r2SCAN+rVV10 and r2SCAN gives Ba2LaInS5 (No. 36) (remark: signs depend on the cell's orientation) a piezoelectric strain coefficient (d15) of 1.5 pC/N, a piezoelectric strain coefficient (d24) of 15.8 pC/N, a piezoelectric strain coefficient (d31) of -2.4 pC/N, a piezoelectric strain coefficient (d32) of 19.8 pC/N and a piezoelectric strain coefficient (d33) of -9.4 pC/N.
r2SCAN+rVV10 gives GaAlGe4As2 (No. 160) (temperature: 300) a lattice thermal conductivity in its best direction at 300 K by the Boltzmann equation in r2SCAN of 40.75 W/(m K), a mean lattice thermal conductivity with one isotope of each element at 300 K by the Boltzmann equation in r2SCAN of 38.74 W/(m K), a share of the heat-carrying phonons' scattering that is by four-phonon collisions at 300 K by the Boltzmann equation in r2SCAN of 10.0 %, a free path beyond which half of the heat is carried at 300 K by the Boltzmann equation in r2SCAN of 203.9 nm, a lattice thermal conductivity along a at 300 K by the Boltzmann equation in r2SCAN of 40.75 W/(m K) and a lattice thermal conductivity along b at 300 K by the Boltzmann equation in r2SCAN of 40.75 W/(m K).